LaSbO in I4/mmm by DFT (r2SCAN) => states at the Fermi level per eV per atom of its element (La 5d) 0.078, states at the Fermi level per eV per atom of its element (La 4f) 0.056, states at the Fermi level per eV per atom of its element (Sb 5s) 0.035, states at the Fermi level per eV per atom of its element (Sb 5p) 0.41, states at the Fermi level per eV per atom of its element (O 2p) 0.016
Ti2VSn in Ama2 by DFT (r2SCAN) => states at the Fermi level per eV per atom of its element (Ti 3d) 0.95, states at the Fermi level per eV per atom of its element (V 3d) 0.70, states at the Fermi level per eV per atom of its element (Sn 5s) 0.010, states at the Fermi level per eV per atom of its element (Sn 5p) 0.12